Simulation summary

Task: estimate the r2SCAN shifted to the HSE06 gap + spin-orbit coupling result for Cs2SrPbBr6 (P4/mmm).
Answer: refractive index at 589 nm (across c) 2.12 and refractive index at 589 nm (along c) 1.90

Q: What does r2SCAN+rVV10 shifted to the HSE06 gap give for CaCl2·6H2O (P321)?
A: The refractive index at 589 nm (across c) is 1.60 and the refractive index at 589 nm (along c) is 1.54.
In the lab, it shows a refractive index of 1.55 (antarcticite, at 589 nm, in the basal plane) and a refractive index of 1.4949 (at 589 nm, along c).

Q: What does r2SCAN shifted to the HSE06 gap give for AgTa(AsO4)2 (P-3m1)?
A: The refractive index at 589 nm (across c) is 1.88 and the refractive index at 589 nm (along c) is 1.95.

Q: What does r2SCAN+rVV10 shifted to the HSE06 gap give for NaAlTeS (Cc)?
A: The refractive index at 589 nm (at 7° from c) is 2.24, the refractive index at 589 nm (along b) is 2.38 and the refractive index at 589 nm (nearly perpendicular to the bc plane) is 2.42.

Q: What does r2SCAN shifted to the HSE06 gap give for Ho3Si3O10F (P21/c)?
A: The refractive index at 589 nm (along b) is 1.72, the refractive index at 589 nm (at 5° from a) is 1.73 and the refractive index at 589 nm (nearly perpendicular to the ab plane) is 1.75.

Task: estimate the r2SCAN+rVV10 shifted to the HSE06 gap result for Rb2Ag2ThSe4 (C2/m).
Answer: refractive index at 589 nm (perpendicular to the ab plane) 2.49, refractive index at 589 nm (along b) 2.68 and refractive index at 589 nm (along a) 2.71

Task: estimate the r2SCAN+rVV10 shifted to the HSE06 gap result for ZnIn2Te4 (I-4).
Answer: refractive index at 589 nm (across c) 3.51 and refractive index at 589 nm (along c) 3.44

Task: estimate the r2SCAN shifted to the HSE06 gap + spin-orbit coupling result for Sr2UO5 (P21/c).
Answer: refractive index at 589 nm (at 7° from a) 1.89, refractive index at 589 nm (along b) 1.97 and refractive index at 589 nm (nearly perpendicular to the ab plane) 1.98